Simulation summary

According to r2SCAN+rVV10, Sb-121 Moessbauer spectrometry of AuBi6Pd3Sb2 in R-3, rhombohedral has a Sb isomer shift relative to InSb of -1.27 mm/s, a quadrupole coupling eQV_zz at the Sb site of -3.30 mm/s, a principal EFG component V_zz at the Sb site of 7.53 ×10²¹ V/m² and an EFG asymmetry parameter η at the Sb site of 0.00. According to r2SCAN+rVV10, the 121Sb Mössbauer spectrum of K2DySbTe4 in P2/m has a Sb isomer shift relative to InSb of -7.20 mm/s, a quadrupole coupling eQV_zz at the Sb site of -1.01 mm/s, a principal EFG component V_zz at the Sb site of 2.30 ×10²¹ V/m² and an EFG asymmetry parameter η at the Sb site of 0.59. According to r²SCAN, Sb-121 Moessbauer spectrometry of AmBaCaO6Sb in C2/c, monoclinic has a Sb isomer shift relative to InSb of 7.78 mm/s, a quadrupole coupling eQV_zz at the Sb site of 1.06 mm/s and a principal EFG component V_zz at the Sb site of -2.41 ×10²¹ V/m². According to r2SCAN+rVV10, the 121Sb Mössbauer spectrum of Tl4RhSbCl12 in P4/mmm has a Sb isomer shift relative to InSb of 4.29 mm/s, a quadrupole coupling eQV_zz at the Sb site of -1.41 mm/s, a principal EFG component V_zz at the Sb site of 3.21 ×10²¹ V/m² and an EFG asymmetry parameter η at the Sb site of 0.00. At the r²SCAN level, Sb-121 Moessbauer spectrometry of Pd7Sb2Zn in I4/mmm, tetragonal shows a Sb isomer shift relative to InSb of 1.42 mm/s, a quadrupole coupling eQV_zz at the Sb site of 3.89 mm/s, a principal EFG component V_zz at the Sb site of -8.88 ×10²¹ V/m² and an EFG asymmetry parameter η at the Sb site of 0.00. According to r2SCAN+rVV10, Sb-121 Moessbauer spectrometry of La3NSb in P63/mmc, hexagonal has a Sb isomer shift relative to InSb of 1.52 mm/s, a quadrupole coupling eQV_zz at the Sb site of 0.38 mm/s, a principal EFG component V_zz at the Sb site of -0.86 ×10²¹ V/m² and an EFG asymmetry parameter η at the Sb site of 0.00. At the r²SCAN level, Sb-121 Moessbauer spectrometry of Al2O7Rb2Sb2 in P-3m1, trigonal shows a Sb isomer shift relative to InSb of -1.03 mm/s, a quadrupole coupling eQV_zz at the Sb site of 14.81 mm/s, a principal EFG component V_zz at the Sb site of -33.8 ×10²¹ V/m² and an EFG asymmetry parameter η at the Sb site of 0.00. At the r2SCAN+rVV10 level, Sb-121 Moessbauer spectrometry of As3SbTe4Y8 in R-3m, rhombohedral shows a Sb isomer shift relative to InSb of 1.69 mm/s, a quadrupole coupling eQV_zz at the Sb site of -0.49 mm/s, a principal EFG component V_zz at the Sb site of 1.11 ×10²¹ V/m² and an EFG asymmetry parameter η at the Sb site of 0.00. According to r²SCAN, the 121Sb Mössbauer spectrum of SrPt5Sb2 in Immm has a Sb isomer shift relative to InSb of 2.13 mm/s, a quadrupole coupling eQV_zz at the Sb site of -7.35 mm/s, a principal EFG component V_zz at the Sb site of 16.8 ×10²¹ V/m² and an EFG asymmetry parameter η at the Sb site of 0.12. At the r²SCAN level, Sb-121 Moessbauer spectrometry of C2SbSnTi4 in P-6m2, hexagonal shows a Sb isomer shift relative to InSb of 0.00 mm/s, a quadrupole coupling eQV_zz at the Sb site of 11.25 mm/s, a principal EFG component V_zz at the Sb site of -25.7 ×10²¹ V/m² and an EFG asymmetry parameter η at the Sb site of 0.00. At the r2SCAN+rVV10 level, Sb-121 Moessbauer spectrometry of NpRb2SbTe4 in P2/m, monoclinic shows a Sb isomer shift relative to InSb of -7.19 mm/s, a quadrupole coupling eQV_zz at the Sb site of -1.67 mm/s, a principal EFG component V_zz at the Sb site of 3.82 ×10²¹ V/m² and an EFG asymmetry parameter η at the Sb site of 0.79. According to r2SCAN+rVV10, the 121Sb Mössbauer spectrum of MnSb2F8 in C2/m has a Sb isomer shift relative to InSb of -7.36 mm/s, a quadrupole coupling eQV_zz at the Sb site of 13.50 mm/s, a principal EFG component V_zz at the Sb site of -30.8 ×10²¹ V/m² and an EFG asymmetry parameter η at the Sb site of 0.19. According to r²SCAN, Sb-121 Moessbauer spectrometry of Ba3InO9Sb2 in P-3m1, trigonal has a Sb isomer shift relative to InSb of 2.78 mm/s, a quadrupole coupling eQV_zz at the Sb site of 0.46 mm/s, a principal EFG component V_zz at the Sb site of -1.06 ×10²¹ V/m² and an EFG asymmetry parameter η at the Sb site of 0.00. According to r2SCAN+rVV10, the 121Sb Mössbauer spectrum of La6Bi3Sb2Te in C2/m has a Sb isomer shift relative to InSb of 1.11 mm/s, a quadrupole coupling eQV_zz at the Sb site of 0.38 mm/s, a principal EFG component V_zz at the Sb site of -0.87 ×10²¹ V/m² and an EFG asymmetry parameter η at the Sb site of 0.72. At the r²SCAN level, Sb-121 Moessbauer spectrometry of AuPtSb in C2/m, monoclinic shows a Sb isomer shift relative to InSb of -1.13 mm/s, a quadrupole coupling eQV_zz at the Sb site of 1.23 mm/s, a principal EFG component V_zz at the Sb site of -2.80 ×10²¹ V/m² and an EFG asymmetry parameter η at the Sb site of 0.84. According to r2SCAN+rVV10, Sb-121 Moessbauer spectrometry of S4SbTi in C2/m, monoclinic has a Sb isomer shift relative to InSb of -1.90 mm/s, a quadrupole coupling eQV_zz at the Sb site of -1.30 mm/s, a principal EFG component V_zz at the Sb site of 2.96 ×10²¹ V/m² and an EFG asymmetry parameter η at the Sb site of 0.87. At the r2SCAN+rVV10 level, Sb-121 Moessbauer spectrometry of AuS3Sb in P21/c, monoclinic shows a Sb isomer shift relative to InSb of -4.64 mm/s, a quadrupole coupling eQV_zz at the Sb site of 13.17 mm/s, a principal EFG component V_zz at the Sb site of -30.0 ×10²¹ V/m² and an EFG asymmetry parameter η at the Sb site of 0.19. According to r²SCAN, Sb-121 Moessbauer spectrometry of Bi4Pd15Sb in P4/mmm, tetragonal has a Sb isomer shift relative to InSb of 0.75 mm/s, a quadrupole coupling eQV_zz at the Sb site of 0.50 mm/s, a principal EFG component V_zz at the Sb site of -1.14 ×10²¹ V/m² and an EFG asymmetry parameter η at the Sb site of 0.00. According to r2SCAN+rVV10, Sb-121 Moessbauer spectrometry of BiLa4SbTe2 in P2/m, monoclinic has a Sb isomer shift relative to InSb of 1.21 mm/s, a quadrupole coupling eQV_zz at the Sb site of -0.64 mm/s, a principal EFG component V_zz at the Sb site of 1.47 ×10²¹ V/m² and an EFG asymmetry parameter η at the Sb site of 0.01. At the r²SCAN level, Sb-121 Moessbauer spectrometry of MnO8Pb2Sb in C2/m, monoclinic shows a Sb isomer shift relative to InSb of 7.79 mm/s, a quadrupole coupling eQV_zz at the Sb site of 4.38 mm/s, a principal EFG component V_zz at the Sb site of -9.99 ×10²¹ V/m² and an EFG asymmetry parameter η at the Sb site of 0.92. At the r²SCAN level, the 121Sb Mössbauer spectrum of Pd14AgSb in P4/mmm shows a Sb isomer shift relative to InSb of 1.74 mm/s, a quadrupole coupling eQV_zz at the Sb site of 1.02 mm/s, a principal EFG component V_zz at the Sb site of -2.33 ×10²¹ V/m² and an EFG asymmetry parameter η at the Sb site of 0.00. According to r2SCAN+rVV10, Sb-121 Moessbauer spectrometry of F10OReSb in Cmmm, orthorhombic has a Sb isomer shift relative to InSb of 9.69 mm/s, a quadrupole coupling eQV_zz at the Sb site of -5.52 mm/s, a principal EFG component V_zz at the Sb site of 12.6 ×10²¹ V/m² and an EFG asymmetry parameter η at the Sb site of 0.02. According to r²SCAN, the 121Sb Mössbauer spectrum of Rh2PtSb in P4/mmm has a Sb isomer shift relative to InSb of 1.51 mm/s, a quadrupole coupling eQV_zz at the Sb site of 2.83 mm/s, a principal EFG component V_zz at the Sb site of -6.44 ×10²¹ V/m² and an EFG asymmetry parameter η at the Sb site of 0.00.